formula & symmetry & method & plasma frequency [eV] & root-mean-square Fermi velocity [×10⁵ m/s] & electrical resistivity times electron MFP [×10⁻¹⁶ Ω m²] & smallest intraband plasma frequency [eV] & ω$_{p}$,max [eV] & resistivity × MFP along the best axis [×10⁻¹⁶ Ω m²] \\
\hline
Ta$_{5}$Sb & Cmmm, No. 65 & r2SCAN & 3.90 & 4.00 & 14.6 & 3.23 & 4.65 & 10.7 \\
Hf$_{5}$Rh$_{4}$Zn & P4/mmm, No. 123 & r2SCAN & 4.92 & 4.87 & 10.3 & 3.06 & 5.63 & 7.96 \\
Ni$_{3}$GeP & Cm, No. 8 & r2SCAN & 3.66 & 3.56 & 14.4 & 2.98 & 4.32 & 11.4 \\
TmRhSn & P-62m, No. 189 & r2SCAN & 3.41 & 4.18 & 19.8 & 3.02 & 4.09 & 14.1 \\
AgGa$_{6}$Sn & P-1, No. 2 & r2SCAN & 8.32 & 12.2 & 9.19 & 7.35 & 9.08 & 7.94 \\
Mg$_{3}$Pt$_{2}$Ag & Cmmm, No. 65 & r2SCAN & 6.71 & 10.1 & 11.7 & 5.16 & 7.54 & 9.49 \\
Ba$_{2}$Zn$_{7}$Ga & P-4m2, No. 115 & r2SCAN & 4.29 & 4.82 & 14.8 & 3.12 & 4.77 & 11.9 \\
WNi$_{6}$Rh$_{2}$ & C2/m, No. 12 & r2SCAN & 3.86 & 2.70 & 10.1 & 3.27 & 4.19 & 8.79 \\